## KSr3SnSb (Pmc21)
r²SCAN+rVV10 results
volumetric mass density: 3.99 g/cm³
energy relative to the most stable decomposition products: 82 meV/atom
cohesion energy: 2.96 eV atom⁻¹

## TlGaS<sub>2</sub>O<sub>8</sub> (P321)
r2SCAN results
volumetric mass density: 4.44 g/cm³
energy relative to the most stable decomposition products: 51 meV/atom
cohesion energy: 4.32 eV atom⁻¹

## intermetallic Li<sub>7</sub>Rh (Pmna)
r2SCAN results
volumetric mass density: 1.96 g/cm³
energy relative to the most stable decomposition products: 39 meV/atom
cohesion energy: 2.07 eV atom⁻¹
DOS(E<sub>F</sub>): 0.38 per eV per atom

## ScCoB<sub>4</sub> (scandium cobalt boride) (Cmmm)
r2SCAN results
volumetric mass density: 4.76 g/cm³
cohesion energy: 6.24 eV atom⁻¹
DOS(E<sub>F</sub>): 0.26 per eV per atom

## ordered ZnSe<sub>0.5</sub>Te<sub>0.5</sub> (P-4m2)
PBEsol results
volumetric mass density: 5.575 g/cm³
mean nearest-neighbour (NN) spacing: 2.507 Å
lattice constant a: 4.149 Å
length of lattice vector c: 5.836 Å
⟨d⟩ from the Zn site to its 4 NNs: 2.538 Å

## CoK<sub>2</sub>GeO<sub>4</sub> (I-4)
r²SCAN+U results
volumetric mass density: 3.75 g/cm³
energy relative to the most stable decomposition products: -34 meV/atom

## BiSrO<sub>2</sub>I (Cmcm)
PBE results
volumetric mass density: 6.30 g/cm³
energy relative to the most stable decomposition products: -115 meV/atom
cohesion energy: 4.17 eV atom⁻¹

## TaPr<sub>2</sub>SbTe<sub>2</sub> (P-4m2), superlattice with 1/1 periodicity
PBEsol results
volumetric mass density: 8.732 g/cm³
mean nearest-neighbour (NN) spacing: 3.039 Å
lattice constant a: 4.178 Å
length of lattice vector c: 9.149 Å
average distance between Sb and its 8 nearest neighbours: 3.099 Å
average distance between Ta and its 8 nearest neighbours: 3.099 Å

## Sr<sub>2</sub>XeO<sub>6</sub> (P2<sub>1</sub>/c)
PBE results
volumetric mass density: 4.57 g/cm³
energy relative to the most stable decomposition products: 237 meV/atom
cohesion energy: 3.45 eV atom⁻¹

## Ti2H3 (P-4m2)
PBEsol results
volumetric mass density: 4.04 g/cm³
DOS(E<sub>F</sub>): 0.42 per eV per atom

## Cu<sub>4</sub>ScO<sub>8</sub> (copper scandium oxide) (I-4)
r2SCAN results
volumetric mass density: 5.01 g/cm³
energy relative to the most stable decomposition products: 187 meV/atom
cohesion energy: 4.29 eV atom⁻¹
DOS(E<sub>F</sub>): 0.47 per eV per atom

## P<sub>3</sub>O<sub>4</sub>F<sub>5</sub> (P1)
r²SCAN+D4 results
volumetric mass density: 2.45 g/cm³
energy relative to the most stable decomposition products: 36 meV/atom